First-principles data

## platinum monosulfide (space group P4$_{2}$/m, tetragonal), Mo substituting for Pt (Mo$_{Pt}$) (site 3 of 3), site fraction 1/16
SCAN+rVV10 results
remark: doubtful: it includes the strain energy of another functional's geometry
energy of substitution: 1.40 eV

## Fe$_{5}$O$_{4}$F$_{8}$ (space group Cmmm, orthorhombic)
r2SCAN+U results
compression modulus: 107 GPa

## V3WFe2 (space group Cmmm)
r²SCAN results
saturation magnetic polarisation J$_{s}$: 0.22 T
spin polarization ratio at the Fermi level: 30 %

## CrK$_{2}$OF$_{5}$ (space group Cmcm, orthorhombic)
r2SCAN+U results
electron m* (∥ a): 48 m_e

## CoFe$_{15}$ (space group Pm-3m, cubic)
r²SCAN results
E$_{f}$: -0.03 eV per atom

## Co$_{3}$Y$_{7}$ (space group P2$_{1}$, monoclinic)
r²SCAN results
E$_{f}$: 0.00 eV per atom

## MgZn2Al2 (space group I4/mmm)
r²SCAN results
unscreened free-carrier plasma energy ħω_p: 7.12 eV
minimum unscreened ħω_p over polarizations: 4.41 eV
ħω of the lowest plasmon: 13.25 eV
α$_{s}$ (opaque sample): 30 %
visible transmittance T$_{vis}$ at a film thickness of 10 nm: 7 %
bandwidth of hyperbolic dispersion: 0.46 eV

## ordered Ge$_{0.25}$Si$_{0.75}$ (space group P-4m2, tetragonal)
HSE06+SOC results
Seebeck coefficient S (undoped, DOS scattering, 600 K): -218 μV/K
Seebeck coefficient S (undoped, DOS scattering, 900 K): -102 μV/K

## pyrite-type iridium dioxide
r²SCAN results
Re(ε) at 633 nm: 0.29
imaginary part of the dielectric constant at a wavelength of 633 nm: 5.2

## rhombohedral lanthanum gallate, vacancy on the Ga sublattice (V$_{Ga}$)
r2SCAN with HSE06 band edges results
remark: further charges may be stable
unpaired electron count at charge +2: 1
unpaired electron count at charge +1: 0.00
unpaired electron count at charge -2: 1
unpaired electron count at charge -3: 0.00

## Pm-3n Nb$_{3}$Sn(110)/R-3m RbDyO$_{2}$(10-14) interface
r2SCAN+rVV10 results
shortest film–substrate distance: 2.05 Å
interface dipole barrier: 3.30 eV

## IrFeMnSi (space group F-43m, cubic)
r²SCAN results
R at λ = 450 nm: 52 %
R at λ = 550 nm: 48 %
R at λ = 633 nm: 45 %
R at λ = 650 nm: 46 %

## LaZnIn4 (space group P21/m)
r²SCAN results
V$_{zz}$(La): -3.10 ×10²¹ V/m²
electric field gradient asymmetry η at the lanthanum nucleus: 0.13
size of the La NMR quadrupolar coupling C$_{Q}$: 15.4 MHz
position of the highest-frequency peak in the lanthanum NQR spectrum: 3.30 MHz
V$_{zz}$(Zn): -0.62 ×10²¹ V/m²
electric field gradient asymmetry η at the zinc nucleus: 0.14

## GaInTeO$_{6}$ (space group P-31c, trigonal)
r²SCAN results
per-atom electron population of the occupied O(2p) states: 4.9
occupied O 2p band center relative to the valence band maximum: -2.28 eV

## amorphous Sn79W13Ga8 oxide
r2SCAN+rVV10 results
remark: a learned potential made the glass
ε$_{∞}$: 4.12
static dielectric constant κ: 13.7

## RhZnBa$_{2}$O$_{6}$ (space group Fm-3m, cubic), at a temperature of 600 K
r²SCAN results
Λ$_{median}$ of heat-carrying phonons: 5.3 nm
median heat-carrier speed: 2.8 km/s
median phonon scattering time for heat-carrying modes: 2.1 ps

## V$_{4}$S$_{9}$Br$_{4}$ (space group P4/nmm, tetragonal)
r2SCAN+rVV10 shifted to the HSE06 gap results
refractive index n (λ → ∞): 2.49
optical dielectric constant: 6.18
n at 589 nm: 2.73
Δn (long-wavelength limit): 0.410
birefringence (λ = 589 nm): 1.180
photon energy hν at the 1 per micron onset of direct absorption: 1.77 eV

## Fe$_{3}$ZnAg$_{3}$F$_{14}$ (space group R-3m, rhombohedral)
r²SCAN results
computed band-gap energy: 0.09 eV

## Na$_{4}$K$_{2}$Ge$_{2}$O$_{7}$ (space group P2$_{1}$, monoclinic)
r2SCAN shifted to the HSE06 gap results
refractive index n (λ → ∞): 1.59
optical dielectric constant: 2.54
n at 589 nm: 1.61
Δn (long-wavelength limit): 0.008
birefringence (λ = 589 nm): 0.008
Abbe's number: 42

## ordered Ba$_{0.7}$Ca$_{0.3}$ (space group Amm2, orthorhombic)
r²SCAN results
per-atom electron population of the occupied Ba(5p) states: 6.0
band center ε_5p − E$_{F}$ of occupied Ba states: -14.73 eV

## RhSbSe$_{4}$ (space group C2/m, monoclinic)
r2SCAN and r2SCAN+rVV10 results
optical dielectric constant: 13.5
ionic part of the relative permittivity: 4.33
n: 3.68
birefringence Δn: 0.760
reflectance R (hν < E$_{g}$): 0.328
electronic dipole polarizability: 27.3 Å³ per formula unit

## Be$_{2}$Si$_{2}$As$_{3}$P (space group C2, monoclinic), Sn substituting for As (Sn$_{As}$)
the study of a defect (r2SCAN, against HSE06's band edges) results
defect formation energy at mid-gap under the most favorable growth conditions: 1.68 eV

## IrNi$_{3}$Co$_{3}$ (space group P6$_{3}$/m, hexagonal)
r²SCAN results
size of the Ni NMR quadrupolar coupling C$_{Q}$: 3.90 MHz
position of the highest-frequency peak in the nickel NQR spectrum: 1.95 MHz

## Y$_{3}$Ga$_{4}$N$_{7}$ (space group R3m, rhombohedral)
HSE results
volume per atom: 14.1 Å^3/atom